Simulation summary

| Formula | Space group | System | Theory | Remark | Result |
|---|---|---|---|---|---|
| AlWTiHf$_2$N$_5$ | Imm2 | in the CrWTiHf$_2$N$_5$ lattice | r²SCAN | - | DOS within ~0.2 eV of E$_F$ 0.385 states/eV per atom |
| zircon-type NbBO$_4$ | - | holes | r2SCAN + SOC | - | Seebeck coefficient (1e+18 cm⁻³ doping, 900 K) 772 μV K⁻¹; Seebeck coefficient (1e+19 cm⁻³ doping, 900 K) 574 μV K⁻¹; Seebeck coefficient (1e+20 cm⁻³ doping, 900 K) 376 μV K⁻¹; Seebeck coefficient (1e+21 cm⁻³ doping, 900 K) 190 μV K⁻¹ |
| α-Si$_3$N$_4$ | P31c | Be$_\text{Si}$ defect, Wyckoff site 6c, atomic coordinates 0.09, 0.83, 0.29 | r2SCAN with HSE06 band edges | further charges may be stable | full width at half maximum of the emission band at 300 K for electron capture at charge -1 0.61 eV |
| ordered Sr$_{0.5}$Ca$_{0.5}$Y$_2$S$_4$ | R3m | - | r2SCAN+rVV10 | without LO-TO splitting | highest phonon wavenumber at q = 0 (without LO–TO splitting) 341 cm^-1 |
| PtN$_2$S$_2$ | C2/m | C$_\text{N}$ defect, host decomposition products as atomic reservoirs | r2SCAN+rVV10 with HSE06 band edges | - | ΔE$_f$(q = +1) with the Fermi energy at the VBM 1.49 eV; ΔE$_f$(q = 0) with the Fermi energy at the VBM 2.98 eV; ΔE$_f$(q = -1) with the Fermi energy at the VBM 4.93 eV |
| MgCu2-type SrAl2 | Fd-3m | - | r²SCAN | - | formation energy from the elements -0.28 eV/atom |
| C$_2$H$_6$N$_2$O$_2$ | P2$_1$/c | - | r2SCAN+rVV10 | - | E$_{hull}$ 257 meV per atom; cohesive energy 4.14 eV/atom; density 1.51 g/cm3 |
| AgAuTeS$_3$ | P2$_1$/m | - | r²SCAN | - | reflectance at 450 nm 37 %; reflectance at 550 nm 35 %; reflectance at 633 nm 36 %; reflectance at 650 nm 35 % |
| ordered Ga$_{0.75}$Al$_{0.25}$N | Pm | - | r²SCAN | signs depend on the cell's orientation | electronic part of the linear electro-optic coefficient r$_{11}$ -0.26 pm/V; electronic part of the linear electro-optic coefficient r$_{31}$ 0.23 pm/V; electronic part of the linear electro-optic coefficient r$_{21}$ 0.22 pm/V; electronic part of the linear electro-optic coefficient r$_{62}$ 0.21 pm/V; electronic part of the linear electro-optic coefficient r$_{53}$ 0.22 pm/V; electronic part of the linear electro-optic coefficient r$_{33}$ 0.13 pm/V |
| LaTi(PO$_4$)$_2$ | C2 | at T = 300 K | r2SCAN+U | - | lattice thermal conductivity κ$_L$ 2.9 W m⁻¹ K⁻¹; isotopically pure lattice thermal conductivity 2.9 W m⁻¹ K⁻¹; lattice thermal conductivity at a crystallite size of 100 nm 2.3 W m⁻¹ K⁻¹; lattice heat diffusivity 1.3 mm²/s; volumetric specific heat at constant volume 2.13 MJ/(m³ K); anharmonic linewidth/frequency (heat-capacity-weighted, %) 2.6 |
| gallium arsenide (110) with a NbRh$_3$ overlayer | - | - | r2SCAN with HSE06 band edges | this method failed its lab check | electron injection barrier 0.62 eV; hole injection barrier 0.61 eV |
| Ir2ZnSn2 | Immm | - | r²SCAN | - | avg. Bader charge (Ir) -1.05 e; avg. Bader charge (Zn) 0.48 e; avg. Bader charge (Sn) 0.81 e |
| In$_3$SbSe$_2$ | Immm | under 0.5 GPa | r²SCAN | - | volume 25.9 A^3/atom |
| NaSmP$_2$S$_6$ | P2$_1$/c | using the r²SCAN-relaxed structure | CAM-B3LYP | 4f levels left out | calculated smallest direct gap 6.80 eV |
| Cu$_7$Ag(1 1 0) slab | Pmmm | - | r²SCAN | - | specific surface energy 1.40 J/m^2 |
| Ti$_{11}$Ni$_4$Zn$_9$ | Cmmm | - | r²SCAN | - | number of electrons in occupied 3d states per Ti atom 3.1; titanium 3d band centre (filled states only, Fermi level at zero) -1.76 eV; number of electrons in occupied 3d states per Ni atom 8.8; nickel 3d band centre (filled states only, Fermi level at zero) -2.78 eV; number of electrons in occupied 3d states per Zn atom 9.9; zinc 3d band centre (filled states only, Fermi level at zero) -7.32 eV |